Calculated properties

Mg2O8Te3 (C2/c, no. 15) by r²SCAN → B0 50 GPa
BCu2GaSe4 (I-4, no. 82), at a temperature of 300 K by r²SCAN → frequency ω at which the normalized cumulative κL reaches 50% 37 cm^-1, frequency ω at which the normalized cumulative κL reaches 90% 69 cm^-1
AlHLiO5P (P-1, no. 2), (1-20)-oriented surface by r²SCAN → surface energy γ 1.02 J m⁻²
Au4Ca3Y (Im-3m, no. 229) by r²SCAN → modulus of rigidity (G) 24.7 GPa, Young's modulus 66.0 GPa, Poisson's ratio 0.34, density 8.93 g/cm³, bulk modulus −V(∂P/∂V) 66.7 GPa, AU 0.06
Cs2Ag2SeS (P21/m) by r2SCAN+rVV10 → main component Vzz of the EFG tensor at Se -17.6 ×10²¹ V/m², ηQ(Se) 0.69, main component Vzz of the EFG tensor at S -8.23 ×10²¹ V/m², ηQ(S) 0.50, unsigned quadrupole coupling constant (QCC) of S 13.8 MHz, position of the highest-frequency peak in the sulfur NQR spectrum 7.19 MHz
Mg3V2O8 (Cmce), neutral Mg vacancy, site 4a at 0 0 0, Mg-rich by r²SCAN → change in total magnetization 0.0 μB
Sr3As2P (P-62m) by PET-OMAD-S (machine-learned potential) → ΔHf -1.08 eV/atom
C7H9N3O (P21/c, no. 14) by r2SCAN+rVV10 → mean atomic volume 9.0 Å³/atom